Sc2Ti2Sb2N (I4/mmm); DFT (r2SCAN); net magnetization 0.00 μB per atom
Li₁₂Fe₄NbO₃(HPO₄)₃(PO₄)₄(OH) (#1); r2SCAN+U (remark: the magnetic order is undecided); net magnetization 0.00 μB per atom